Ti11Au4Zn9 (Cmmm, orthorhombic); r2SCAN; plasma energy 2.53 eV; rms electron group velocity at EF 2.82 ×10⁵ m/s; ρ0 × λ 23.7 ×10⁻¹⁶ Ω m²; ħω_p,min 1.24 eV; maximum plasma frequency 3.42 eV; electrical resistivity times electron mean free path (ρ·λ) for transport along the best axis 14.0 ×10⁻¹⁶ Ω m²
ZnNiTe (R3m, rhombohedral); r2SCAN+rVV10; plasma energy 3.75 eV; rms electron group velocity at EF 4.33 ×10⁵ m/s; ρ0 × λ 15.9 ×10⁻¹⁶ Ω m²; ħω_p,min 1.42 eV; maximum plasma frequency 4.48 eV; electrical resistivity times electron mean free path (ρ·λ) for transport along the best axis 11.3 ×10⁻¹⁶ Ω m²
BaRh2B2 (I4/mmm, tetragonal); r2SCAN; plasma energy 3.12 eV; rms electron group velocity at EF 5.39 ×10⁵ m/s; ρ0 × λ 28.7 ×10⁻¹⁶ Ω m²; ħω_p,min 2.39 eV; maximum plasma frequency 3.43 eV; electrical resistivity times electron mean free path (ρ·λ) for transport along the best axis 24.2 ×10⁻¹⁶ Ω m²
Ti3Fe4Al (P4/mmm); r2SCAN; plasma energy 3.83 eV; rms electron group velocity at EF 4.65 ×10⁵ m/s; ρ0 × λ 16.3 ×10⁻¹⁶ Ω m²; ħω_p,min 2.89 eV; maximum plasma frequency 4.22 eV; electrical resistivity times electron mean free path (ρ·λ) for transport along the best axis 13.7 ×10⁻¹⁶ Ω m²
Sr4LaAg5 (P4/mmm); r2SCAN; plasma energy 4.12 eV; rms electron group velocity at EF 4.67 ×10⁵ m/s; ρ0 × λ 14.6 ×10⁻¹⁶ Ω m²; ħω_p,min 3.77 eV; maximum plasma frequency 4.28 eV; electrical resistivity times electron mean free path (ρ·λ) for transport along the best axis 13.3 ×10⁻¹⁶ Ω m²
Mn2PdTe4 (C2/m, monoclinic); r2SCAN; plasma energy 2.72 eV; rms electron group velocity at EF 4.15 ×10⁵ m/s; ρ0 × λ 29.6 ×10⁻¹⁶ Ω m²; ħω_p,min 2.08 eV; maximum plasma frequency 3.20 eV; electrical resistivity times electron mean free path (ρ·λ) for transport along the best axis 22.3 ×10⁻¹⁶ Ω m²
AcCdSi (Imma, orthorhombic); r2SCAN; plasma energy 3.74 eV; rms electron group velocity at EF 5.25 ×10⁵ m/s; ρ0 × λ 19.7 ×10⁻¹⁶ Ω m²; ħω_p,min 2.79 eV; maximum plasma frequency 4.81 eV; electrical resistivity times electron mean free path (ρ·λ) for transport along the best axis 11.9 ×10⁻¹⁶ Ω m²
Sc6Ag3Zn (P21/m); r2SCAN; plasma energy 1.60 eV; rms electron group velocity at EF 1.57 ×10⁵ m/s; ρ0 × λ 33.6 ×10⁻¹⁶ Ω m²; ħω_p,min 1.41 eV; maximum plasma frequency 1.72 eV; electrical resistivity times electron mean free path (ρ·λ) for transport along the best axis 29.3 ×10⁻¹⁶ Ω m²
NbV3Mo6 (P-1, triclinic); r2SCAN; plasma energy 5.64 eV; rms electron group velocity at EF 5.68 ×10⁵ m/s; ρ0 × λ 9.56 ×10⁻¹⁶ Ω m²; ħω_p,min 4.88 eV; maximum plasma frequency 6.85 eV; electrical resistivity times electron mean free path (ρ·λ) for transport along the best axis 6.67 ×10⁻¹⁶ Ω m²
AgPd2Te4 (P2/m, monoclinic); r2SCAN+rVV10; plasma energy 3.44 eV; rms electron group velocity at EF 5.34 ×10⁵ m/s; ρ0 × λ 23.7 ×10⁻¹⁶ Ω m²; ħω_p,min 3.14 eV; maximum plasma frequency 3.85 eV; electrical resistivity times electron mean free path (ρ·λ) for transport along the best axis 20.6 ×10⁻¹⁶ Ω m²
PdVTe2 (Pmna); r2SCAN+rVV10; plasma energy 1.05 eV; rms electron group velocity at EF 1.86 ×10⁵ m/s; ρ0 × λ 90.8 ×10⁻¹⁶ Ω m²; ħω_p,min 0.92 eV; maximum plasma frequency 1.16 eV; electrical resistivity times electron mean free path (ρ·λ) for transport along the best axis 70.0 ×10⁻¹⁶ Ω m²
Fe2MnGa (P4/mmm, tetragonal); r2SCAN; plasma energy 3.51 eV; rms electron group velocity at EF 3.13 ×10⁵ m/s; ρ0 × λ 15.3 ×10⁻¹⁶ Ω m²; ħω_p,min 3.15 eV; maximum plasma frequency 3.68 eV; electrical resistivity times electron mean free path (ρ·λ) for transport along the best axis 14.8 ×10⁻¹⁶ Ω m²
Co3Sn7 (Im-3m); r2SCAN; plasma energy 1.56 eV; rms electron group velocity at EF 2.64 ×10⁵ m/s; ρ0 × λ 60.0 ×10⁻¹⁶ Ω m²
MoPd5Cu4 (P4/mmm); r2SCAN; plasma energy 5.39 eV; rms electron group velocity at EF 5.37 ×10⁵ m/s; ρ0 × λ 10.2 ×10⁻¹⁶ Ω m²; ħω_p,min 4.40 eV; maximum plasma frequency 5.82 eV; electrical resistivity times electron mean free path (ρ·λ) for transport along the best axis 8.61 ×10⁻¹⁶ Ω m²
ordered Hf0.2Ti0.8Fe (P4/mmm, tetragonal); r2SCAN; plasma energy 3.35 eV; rms electron group velocity at EF 5.55 ×10⁵ m/s; ρ0 × λ 25.2 ×10⁻¹⁶ Ω m²; ħω_p,min 3.25 eV; maximum plasma frequency 3.40 eV; electrical resistivity times electron mean free path (ρ·λ) for transport along the best axis 24.7 ×10⁻¹⁶ Ω m²
Ca2Au2AsP (P-6m2); r2SCAN; plasma energy 1.32 eV; rms electron group velocity at EF 6.91 ×10⁵ m/s; ρ0 × λ 209 ×10⁻¹⁶ Ω m²; ħω_p,min 0.41 eV; maximum plasma frequency 1.59 eV; electrical resistivity times electron mean free path (ρ·λ) for transport along the best axis 148 ×10⁻¹⁶ Ω m²
CaPd4In2Al (R-3m, rhombohedral); r2SCAN; plasma energy 6.04 eV; rms electron group velocity at EF 8.64 ×10⁵ m/s; ρ0 × λ 12.5 ×10⁻¹⁶ Ω m²; ħω_p,min 4.84 eV; maximum plasma frequency 6.56 eV; electrical resistivity times electron mean free path (ρ·λ) for transport along the best axis 10.6 ×10⁻¹⁶ Ω m²
HoCu4In (F-43m, cubic); r2SCAN; plasma energy 1.35 eV; rms electron group velocity at EF 4.38 ×10⁵ m/s; ρ0 × λ 142 ×10⁻¹⁶ Ω m²
purple plague (AuAl2) (Fm-3m, cubic); r2SCAN; plasma energy 7.77 eV; rms electron group velocity at EF 11.9 ×10⁵ m/s; ρ0 × λ 10.1 ×10⁻¹⁶ Ω m²
Au2ZnSn (P21/m); r2SCAN; plasma energy 7.44 eV; rms electron group velocity at EF 11.1 ×10⁵ m/s; ρ0 × λ 10.3 ×10⁻¹⁶ Ω m²; ħω_p,min 6.73 eV; maximum plasma frequency 7.78 eV; electrical resistivity times electron mean free path (ρ·λ) for transport along the best axis 9.55 ×10⁻¹⁶ Ω m²
SrLa5Mg6 (Immm, orthorhombic); r2SCAN; plasma energy 2.35 eV; rms electron group velocity at EF 2.71 ×10⁵ m/s; ρ0 × λ 27.1 ×10⁻¹⁶ Ω m²; ħω_p,min 2.23 eV; maximum plasma frequency 2.51 eV; electrical resistivity times electron mean free path (ρ·λ) for transport along the best axis 22.7 ×10⁻¹⁶ Ω m²
LaSc3Zn2 (P4/mmm, tetragonal); r2SCAN; plasma energy 3.61 eV; rms electron group velocity at EF 4.16 ×10⁵ m/s; ρ0 × λ 16.5 ×10⁻¹⁶ Ω m²; ħω_p,min 1.48 eV; maximum plasma frequency 4.29 eV; electrical resistivity times electron mean free path (ρ·λ) for transport along the best axis 12.0 ×10⁻¹⁶ Ω m²
La2Co2Al2C (C2/m, monoclinic); r2SCAN; plasma energy 1.98 eV; rms electron group velocity at EF 2.59 ×10⁵ m/s; ρ0 × λ 34.6 ×10⁻¹⁶ Ω m²; ħω_p,min 1.63 eV; maximum plasma frequency 2.15 eV; electrical resistivity times electron mean free path (ρ·λ) for transport along the best axis 30.0 ×10⁻¹⁶ Ω m²
NaCl-type dysprosium monosulfide; r2SCAN; plasma energy 7.16 eV; rms electron group velocity at EF 9.80 ×10⁵ m/s; ρ0 × λ 9.87 ×10⁻¹⁶ Ω m²
Ba6BiS2I3 (C2/m, monoclinic); r2SCAN+rVV10; plasma energy 2.74 eV; rms electron group velocity at EF 5.50 ×10⁵ m/s; ρ0 × λ 37.0 ×10⁻¹⁶ Ω m²; ħω_p,min 2.48 eV; maximum plasma frequency 2.87 eV; electrical resistivity times electron mean free path (ρ·λ) for transport along the best axis 34.2 ×10⁻¹⁶ Ω m²
ZrRu3C (Pm-3m, cubic); r2SCAN; plasma energy 4.18 eV; rms electron group velocity at EF 5.75 ×10⁵ m/s; ρ0 × λ 16.4 ×10⁻¹⁶ Ω m²
NdMg2Ni9 (R-3m); r2SCAN; plasma energy 3.28 eV; rms electron group velocity at EF 2.85 ×10⁵ m/s; ρ0 × λ 14.9 ×10⁻¹⁶ Ω m²; ħω_p,min 2.97 eV; maximum plasma frequency 3.43 eV; electrical resistivity times electron mean free path (ρ·λ) for transport along the best axis 13.9 ×10⁻¹⁶ Ω m²
BaNi2InSn (P4/nmm, tetragonal); r2SCAN; plasma energy 3.87 eV; rms electron group velocity at EF 4.02 ×10⁵ m/s; ρ0 × λ 14.1 ×10⁻¹⁶ Ω m²; ħω_p,min 3.02 eV; maximum plasma frequency 4.24 eV; electrical resistivity times electron mean free path (ρ·λ) for transport along the best axis 11.5 ×10⁻¹⁶ Ω m²
Mg2Co5NiB2 (P4/mbm, tetragonal); r2SCAN; plasma energy 2.56 eV; rms electron group velocity at EF 2.25 ×10⁵ m/s; ρ0 × λ 21.9 ×10⁻¹⁶ Ω m²; ħω_p,min 1.73 eV; maximum plasma frequency 3.70 eV; electrical resistivity times electron mean free path (ρ·λ) for transport along the best axis 11.0 ×10⁻¹⁶ Ω m²
Zr4Mo2Sn3C3 (C2/c, monoclinic); r2SCAN; plasma energy 3.09 eV; rms electron group velocity at EF 3.47 ×10⁵ m/s; ρ0 × λ 19.9 ×10⁻¹⁶ Ω m²; ħω_p,min 1.88 eV; maximum plasma frequency 3.66 eV; electrical resistivity times electron mean free path (ρ·λ) for transport along the best axis 14.7 ×10⁻¹⁶ Ω m²
Pd2PtAg2 (R-3m, rhombohedral); r2SCAN; plasma energy 5.98 eV; rms electron group velocity at EF 5.57 ×10⁵ m/s; ρ0 × λ 8.87 ×10⁻¹⁶ Ω m²; ħω_p,min 5.07 eV; maximum plasma frequency 6.39 eV; electrical resistivity times electron mean free path (ρ·λ) for transport along the best axis 7.35 ×10⁻¹⁶ Ω m²
ScNi2Al (Fm-3m, cubic); r2SCAN; plasma energy 5.41 eV; rms electron group velocity at EF 5.30 ×10⁵ m/s; ρ0 × λ 9.01 ×10⁻¹⁶ Ω m²